Computed values

## NbCoRuAl (F-43m)
r2SCAN + spin-orbit coupling results
orbital moment μL of Co for spins parallel to the c axis: 0.044 μB
orbital moment μL of Ru for spins parallel to the c axis: 0.004 μB
Co orbital moment for magnetization along the a axis: 0.041 μB
Ru orbital moment for magnetization along the a axis: 0.004 μB

## Mn3V3Se8 (R-3m)
r2SCAN + spin-orbit coupling results
orbital moment μL of V for spins parallel to the c axis: -0.052 μB
V orbital moment for magnetization along the a axis: -0.045 μB

## MgVRhIr (P4mm)
r2SCAN + spin-orbit coupling results
orbital moment μL of V for spins parallel to the c axis: 0.041 μB
orbital moment μL of Rh for spins parallel to the c axis: -0.004 μB
V orbital moment for magnetization along the a axis: 0.014 μB
Rh orbital moment for magnetization along the a axis: -0.001 μB

## Cr2FeGeN (Pmm2)
r2SCAN + spin-orbit coupling results
Fe orbital moment for magnetization along the a axis: 0.065 μB
orbital magnetic moment of iron with spins along the b axis: 0.038 μB

## Co5NiPt4 (Pmmm)
r2SCAN + spin-orbit coupling results
orbital moment μL of Ni for spins parallel to the c axis: 0.047 μB

## Mg2MnTaO6 (P1)
r2SCAN + spin-orbit coupling results
mL(Mn) with the spin axis along [−0.70 1 −0.50]: -0.029 μB
mL(Ta) with the spin axis along [−0.70 1 −0.50]: -0.006 μB

## CrFe2SnC (C2/m)
r2SCAN + spin-orbit coupling results
orbital magnetic moment of iron with spins along the b axis: 0.050 μB

## SrPtGeO6 (P-31c)
r2SCAN + spin-orbit coupling results
orbital moment μL of Pt for spins parallel to the c axis: 0.088 μB
orbital moment μL of O for spins parallel to the c axis: 0.013 μB
orbital moment μL of Pt with magnetisation parallel to [1 −1 0]: 0.141 μB
orbital moment μL of O with magnetisation parallel to [1 −1 0]: 0.015 μB

## TiMnCo (Imma)
r2SCAN + spin-orbit coupling results
Co orbital moment for magnetization along the a axis: 0.050 μB
orbital magnetic moment of cobalt with spins along the b axis: 0.060 μB

## MnNiGa2 (P4/mmm)
r2SCAN + spin-orbit coupling results
orbital moment μL of Ni for spins parallel to the c axis: 0.034 μB
Ni orbital moment for magnetization along the a axis: 0.033 μB

## CsCr(NH3)6(ClO4)2Cl2 (R-3)
r2SCAN + spin-orbit coupling results
orbital moment μL of Cr for spins parallel to the c axis: -0.021 μB
Cr orbital moment for magnetization along the a axis: -0.021 μB

## ZrCo2RuB (P4/mmm)
r2SCAN + spin-orbit coupling results
Co orbital moment for magnetization along the a axis: 0.030 μB